DFT results

DFT (r2SCAN) predicts that Ta2VRh [P4/mmm] has a mean Bader basin volume (Ta) of 16.1 Å³, a mean Bader basin volume (V) of 11.7 Å³ and a mean Bader basin volume (Rh) of 18.7 Å³.
DFT (r2SCAN) predicts that La2Ni3PtGa4 [P-4m2] has a mean Bader basin volume (La) of 21.1 Å³, a mean Bader basin volume (Ni) of 16.2 Å³, a mean Bader basin volume (Pt) of 23.2 Å³ and a mean Bader basin volume (Ga) of 16.1 Å³.
DFT (r2SCAN) gives V3FeRh4 [Pmc21] a mean Bader basin volume (V) of 9.5 Å³, a mean Bader basin volume (Fe) of 10.6 Å³ and a mean Bader basin volume (Rh) of 17.0 Å³.
DFT (r2SCAN) gives CuNiPt2Ti2Zn2 [P-4m2] a mean Bader basin volume (Ti) of 9.3 Å³, a mean Bader basin volume (Ni) of 13.4 Å³, a mean Bader basin volume (Pt) of 21.4 Å³, a mean Bader basin volume (Cu) of 13.3 Å³ and a mean Bader basin volume (Zn) of 11.6 Å³.
r2SCAN+rVV10 predicts that SiTe2 [P2_1/c] has a mean Bader basin volume (Si) of 15.9 Å³ and a mean Bader basin volume (Te) of 42.9 Å³.
r2SCAN+rVV10 predicts that Ba3P4Sb2Sr3 [P-62m] has a mean Bader basin volume (Ba) of 30.8 Å³, a mean Bader basin volume (Sr) of 21.0 Å³, a mean Bader basin volume (Sb) of 49.0 Å³ and a mean Bader basin volume (P) of 37.4 Å³.
DFT (r2SCAN) gives La4RuZn [C2/c] a mean Bader basin volume (La) of 30.1 Å³, a mean Bader basin volume (Ru) of 34.9 Å³ and a mean Bader basin volume (Zn) of 36.3 Å³.
DFT (r2SCAN) predicts that Cr30P19U2 [P-6] has a mean Bader basin volume (U) of 18.6 Å³, a mean Bader basin volume (Cr) of 10.4 Å³ and a mean Bader basin volume (P) of 16.7 Å³.